Calculated properties

| Formula | Space group | Case | Theory | Remark | Result | measured |
|---|---|---|---|---|---|---|
| MgCd3O4 | P-43m | - | r²SCAN shifted to the HSE06 gap | - | direct-transition absorption coefficient α(589 nm) 7.4 per μm; ideal solar cell efficiency for a 0.5 μm thick absorber with direct absorption only 25.9 % | - |
| TlVCl$_{6}$ | No. 148 | - | r²SCAN+rVV10 | - | NN V–Cl separation 2.26 angstrom; NN Tl–Cl separation 3.30 angstrom | - |
| InWN$_{3}$ | No. 26 | +3% (001) biaxial strain | DFT-PBEsol | - | lattice strain perpendicular to the (001) planes -3.003 % | - |
| AuSe4S2Cl2 | P-1 | - | r²SCAN+rVV10 | - | number of electrons in occupied 5d states per Au atom 9.4; centroid of the occupied Au 5d PDOS (E$_{VBM}$ = 0) -4.12 eV; number of electrons in occupied 4p states per Se atom 3.9; centroid of the occupied Se 4p PDOS (E$_{VBM}$ = 0) -3.97 eV; number of electrons in occupied 3p states per S atom 4.1; centroid of the occupied S 3p PDOS (E$_{VBM}$ = 0) -3.74 eV | - |
| La2ScSbO7 | Imma | 121Sb Mössbauer spectrum | DFT-r2SCAN | - | isomeric shift of Sb referred to InSb 7.91 mm/s; Sb Mössbauer quadrupole coupling constant e²qQ -5.33 mm/s; EFG V$_{zz}$ (Sb) 12.1 ×10²¹ V/m²; quadrupole asymmetry parameter for antimony 0.26 | - |
| kesterite-type Ag$_{2}$ZnGeSe$_{4}$ | - | absolute temperature 300 K | DFT-r2SCAN | - | frequency at 50% cumulative lattice thermal conductivity 32 cm-1; frequency at 90% cumulative lattice thermal conductivity 95 cm-1 | - |
| ternary skutterudite Ge$_{3}$Ir$_{2}$S$_{3}$ | No. 148 | Br atom occupying a S lattice site (Br$_{\mathrm{S}}$), at (0.03, 0.19, 0.83), Wyckoff 18f, defect E$_{form}$ minimized over allowed chemical potentials | r²SCAN with HSE06 band edges | - | formation energy at the VBM for charge state +1 1.17 eV; formation energy at the VBM for charge state 0 2.45 eV; formation energy at the VBM for charge state -1 3.37 eV | - |
| Hf2Co3Cu4 | Fmmm | - | DFT-r2SCAN | - | saturation magnetization 0.35 T; Fermi-level spin polarization -5 % | - |
| GaTaO4 | I41md | - | PET-OMAD-S (machine-learned potential) | - | lowest zone-centre optic mode frequency (negative when imaginary) 73.97 cm-1; directionally averaged lattice thermal conductivity κ$_{L}$ at 300 K 7.436 W m⁻¹ K⁻¹; 300 K lattice thermal conductivity (LTC) transverse to the c axis 7.030 W m⁻¹ K⁻¹; c-axis phonon thermal conductivity κ$_{ph}$ at T = 300 K 8.249 W m⁻¹ K⁻¹; isotopically pure lattice thermal conductivity κ$_{pure}$ at 300 K, averaged over x, y and z 7.450 W m⁻¹ K⁻¹ | - |
| hydroboracite (CaMgB$_{6}$O$_{8}$(OH)$_{6}$·3H$_{2}$O) | - | - | DFT-r2SCAN | - | E_above_hull 0.0 meV/atom; E$_{coh}$ 5.13 eV atom⁻¹; crystal density 2.19 g cm⁻³ | density = 2.167 g/cm³ (hydroboracite, 293 K) |
| D019 Mg$_{0.75}$Cd$_{0.25}$ | - | - | DFT-r2SCAN | - | density of states at the Fermi level 0.28 per eV per atom | - |
| AgZnInSe$_{3}$ | No. 8 | - | r²SCAN and r²SCAN+rVV10 | - | high-frequency relative permittivity 7.80; ε$_{ion}$ 2.97; refraction index 2.79; double refraction 0.046; sub-bandgap reflectance 0.223; optical polarizability 25.6 Å³ per formula unit | - |
| MgCdZnS3 | P1 | on the lattice of MgCdZnSe3 | DD-r²SCANH | - | calculated E$_{gap}$ 3.41 eV | - |
| TaZnGa2 | P4/mmm | - | DFT-r2SCAN | - | unscreened Drude plasma energy 6.90 eV; energy of the lowest plasmon mode 15.92 eV; plasmonic FOM (−Re ε/Im ε) at 633 nm 0.34; fraction of incident sunlight absorbed by an opaque specimen 36 %; VLT (10 nm film) 33 %; width of the hyperbolic region 0.00 eV | - |
| BaSn$_{2}$O$_{5}$ | No. 2 | (0 0 1) facet | DFT-r2SCAN | - | depth of the valence band maximum below the vacuum level in semilocal DFT 4.08 eV; surface electron affinity (semilocal DFT) 0.82 eV | - |
| C12H36Br2P4Tc | I-42m | at 1 GPa | rVV10 | - | magnetization M 0.02 μ_B/atom | - |
| Sc$_{4}$ZrO$_{2}$N$_{4}$ | No. 12 | - | DFT-r2SCAN | - | crystal density 4.41 g cm⁻³; energy above the lowest-energy combination of other phases 80 meV/atom; E$_{coh}$ 6.78 eV atom⁻¹ | - |
| C$_{14}$H$_{24}$Br$_{3}$CoN$_{4}$ | No. 2 | - | r²SCAN+rVV10 | - | average atomic basin volume of nitrogen from Bader analysis 10.9 Å^3; average atomic basin volume of hydrogen from Bader analysis 6.1 Å^3; average atomic basin volume of cobalt from Bader analysis 8.1 Å^3; average atomic basin volume of carbon from Bader analysis 8.5 Å^3; average atomic basin volume of bromine from Bader analysis 37.1 Å^3 | - |
| TlUO3 | Pm-3m | - | r²SCAN+U | - | E_above_hull 0.0 meV/atom; crystal density 10.01 g cm⁻³ | - |
| AsS$_{5}$F | No. 1 | - | r²SCAN and r²SCAN+rVV10 | signs depend on the cell's orientation | linear electro-optic coefficient r$_{22}$ 1.11 pm/V; linear electro-optic coefficient r$_{41}$ -0.95 pm/V; linear electro-optic coefficient r$_{43}$ -0.76 pm/V; linear electro-optic coefficient r$_{23}$ 0.66 pm/V; linear electro-optic coefficient r$_{63}$ -0.42 pm/V; linear electro-optic coefficient r$_{62}$ -0.33 pm/V | - |
| SiGe | R-3m | +1.5% biaxial strain in the (0001) plane | DFT-r2SCAN | - | V/N 21.9 A^3/atom | - |
| 2H-AlN | - | vacancy–Si defect pair (Va$_{\mathrm{N}}$–Si$_{\mathrm{Al}}$) | PBE0 | - | E$_{bind}$ for Si$_{\mathrm{Al}}$[+1] + Va$_{\mathrm{N}}$[+1] → (Si$_{\mathrm{Al}}$-Va$_{\mathrm{N}}$)[+2] (energy released on pairing) -0.93 eV; E$_{bind}$ for Si$_{\mathrm{Al}}$[+1] + Va$_{\mathrm{N}}$[0] → (Si$_{\mathrm{Al}}$-Va$_{\mathrm{N}}$)[+1] (energy released on pairing) 0.17 eV; E$_{bind}$ for Si$_{\mathrm{Al}}$[+1] + Va$_{\mathrm{N}}$[-1] → (Si$_{\mathrm{Al}}$-Va$_{\mathrm{N}}$)[0] (energy released on pairing) 1.24 eV; E$_{bind}$ for Si$_{\mathrm{Al}}$[+1] + Va$_{\mathrm{N}}$[-2] → (Si$_{\mathrm{Al}}$-Va$_{\mathrm{N}}$)[-1] (energy released on pairing) 1.86 eV; E$_{bind}$ for Si$_{\mathrm{Al}}$[-1] + Va$_{\mathrm{N}}$[-2] → (Si$_{\mathrm{Al}}$-Va$_{\mathrm{N}}$)[-3] (energy released on pairing) 2.60 eV | - |
| LuInSe$_{2}$ | No. 160 | - | PET-MAD-S 1.6 (machine-learned potential) | without LO-TO splitting | highest phonon wavenumber at q = 0 (without LO–TO splitting) 166 cm-1 | - |
| Cl | No. 64 | P = 1.5 GPa | evGW0@r²SCAN | - | calculated E$_{g}$^dir 6.303 eV | - |
| Ru$_{3}$Co$_{4}$Sn$_{2}$ | No. 164 | - | AM05+SOC | not the ground state | electronic density of states near the Fermi level (within about 0.2 eV) 1.328 states/eV per atom; maximum atom-resolved spin moment 1.330 Bohr magnetons; magnitude of the largest atomic orbital magnetic moment 0.074 Bohr magnetons | - |
| LiLaOS | No. 129 | - | DFT-r2SCAN | - | formation energy from the elements -2.73 eV atom⁻¹ | - |
| YNi$_{3}$AuB | No. 191 | - | DFT-r2SCAN | - | interband ε$_{2}$ at 3 eV 11; interband ε$_{2}$ at 5 eV 5.9 | - |
| SeO2 | P42/mbc | - | revPBE+D3 | - | lattice constant a 8.395 angstrom; c-axis lattice parameter 5.151 angstrom | a = 8.35 Å (tetragonal) |
| CrAsTe | No. 29 | - | DFT-r2SCAN | - | elastic shear modulus 54.0 GPa; Young's modulus of elasticity 131 GPa; transverse contraction ratio 0.21; crystal density 6.45 g cm⁻³; bulk modulus of elasticity 76.1 GPa; universal anisotropy index (5G_V/G$_{R}$ + K$_{V}$/K$_{R}$ − 6) 0.11 | - |
| LaSc$_{2}$O$_{2}$N | No. 164 | - | DFT-r2SCAN | - | VLT (10 nm film) 72 %; width of the hyperbolic region 0.00 eV; average interband ε₂ between 800 and 2500 nm 30 | - |
| Nb$_{0.25}$V$_{0.75}$ | No. 229 | random solid solution | DFT-r2SCAN | - | V/N 14.5 A^3/atom | - |
| AgRuCl$_{6}$ | No. 148 | - | DFT-r2SCAN | - | EFG V$_{zz}$ (Cl) 19.0 ×10²¹ V/m²; quadrupole asymmetry parameter for chlorine 0.30; Cl quadrupolar coupling magnitude 37.5 MHz; highest Cl NQR frequency 19.0 MHz | - |